Simulation summary

BaPd2Sb2 (100) surface in P4/nmm, 4.7 Å thick by r2SCAN → N(E) within ~0.2 eV of E_F 0.506 states/eV per atom
BaCa2MgTe4 in Cmcm by r²SCAN+rVV10 → ΔE_hull 46 meV/atom, atomisation energy per atom 4.02 eV atom⁻¹, theoretical density 4.56 g/cm³, SOC-corrected formation energy -1.697 eV atom⁻¹
Ag2SiS3 in P2_1/c by r2SCAN → vibrational Helmholtz free energy at 50 K 38 meV/atom, vibrational Helmholtz free energy at 100 K 32 meV/atom, vibrational Helmholtz free energy at 200 K 9 meV/atom, vibrational Helmholtz free energy at 298 K -23 meV/atom, vibrational Helmholtz free energy at 600 K -162 meV/atom, vibrational Helmholtz free energy at 1000 K -405 meV/atom
CaY2Au in Cmcm by r2SCAN → rigidity modulus 13.6 GPa, Young modulus 36.7 GPa, lateral contraction ratio ν 0.35, theoretical density 5.73 g/cm³, bulk modulus B 40.4 GPa, universal anisotropy index A^U 3.4